| crystal | space group | theory | remark | result |
|---|---|---|---|---|
| NaCePdSe3 | P21/m | r2SCAN+rVV10 | - | total spin moment 0.00 μB/formula unit |
| A-type thulium oxyorthosilicate | - | B3LYP | 4f moments left out | magnetic moment 0.00 μB per formula unit |
| Fr$_2$NaLuCl$_6$ | Fm-3m | r2SCAN+rVV10 | - | net moment 0.00 μB/formula unit |
| CaMn2C2 | Fddd | r2SCAN | - | net moment 0.00 μB/formula unit |
| Mn$_4$Zn$_3$Ga | P4/mmm | r2SCAN | - | magnetic moment per formula unit 0.00 μB |
| tetragonal LaVO4 | I41/amd | r2SCAN | - | total magnetic moment per formula unit 0.00 μB |
| Li3VO4 | Pmn21 | r2SCAN | - | net magnetic moment 0.00 μB/formula unit |
| KSc$_3$S$_5$ | C2/m | r2SCAN+rVV10 | - | magnetic moment 0.00 μB/formula unit |
| Ge2TeI2 | R-3m | r2SCAN | - | magnetic moment per formula unit 0.00 μB |
| Ca$_2$Sb | I4/mmm | r2SCAN+rVV10 | - | total spin moment 0.00 μB/formula unit |
| Hg$_2$S | Cmcm | r2SCAN+rVV10 | - | total magnetic moment 0.00 μB per formula unit |
| Pb2YFe3O8 | P4/mmm | r2SCAN | another spin order may be lower | total spin moment 14.52 μB per formula unit |
| BaMnIrAs$_2$ | I-4m2 | PBE | other calculations of this phase find no net moment | total magnetic moment per formula unit 2.52 μB |
| Co$_7$Ni | Fm-3m | r2SCAN | - | net magnetic moment 13.64 μB per formula unit |
| ScFe | Pm-3m | r2SCAN | - | magnetic moment per formula unit 1.52 μB |
| PbLuCuSe$_3$ | Pnma | HSE06 | - | net moment 0.00 μB/formula unit |
| Y$_2$MnO$_4$(AsO$_4$) | I-4m2 | r2SCAN | - | net magnetic moment per formula unit 0.00 μB |
| Zn2AuAlTe4 | Pmn21 | r2SCAN+rVV10 | - | magnetic moment 0.00 μB per formula unit |
| B-tantala | C2/c | r2SCAN+U | - | net moment 0.00 μB/formula unit |
| RbTaMoSeS$_3$ | Pmm2 | r2SCAN+rVV10 | - | net moment per formula unit 0.00 μB |
| KBiS$_2$ (potassium bismuth sulfide) | R-3m | r2SCAN | - | total magnetic moment per formula unit 0.00 μB |
| V7W | Im-3m | r2SCAN | - | magnetic moment 0.00 μB/formula unit |
| wolframite-type manganese molybdate | P2/c | revPBE | in its own antiferromagnetic order | total magnetic moment 0.00 μB/formula unit |
| CrHfF$_7$ | P2$_1$ | r2SCAN | another spin order may be lower | total magnetic moment 3.00 μB/formula unit |
| HfVSnS$_6$ | Cm | rVV10 | another spin order may be lower | magnetic moment 1.00 μB per formula unit |
| Li3Cd28VSe32 | P-43m | r2SCAN+rVV10 | - | net moment 0.00 μB/formula unit |
| Zr$_2$VS$_4$Te$_2$ | Cm | r2SCAN+D3(BJ) | another spin order may be lower | net moment 1.34 μB/formula unit |
| Ca$_7$NiGa$_{16}$Se$_{16}$S$_{16}$ | P2 | r2SCANh | - | net magnetic moment 0.00 μB/formula unit |
| Y$_5$Sb$_3$ | P6$_3$/mcm | r2SCAN+rVV10 | - | total spin moment 1.24 μB/formula unit |
| CoPtCu | I4mm | r2SCAN | another spin order may be lower | total magnetic moment 2.24 μB per formula unit |
| TaSbO$_5$ | Cc | HSE06 | - | magnetic moment 0.00 μB per formula unit |
| V$_9$Pt | R-3m | PBE | - | magnetic moment 0.00 μB/formula unit |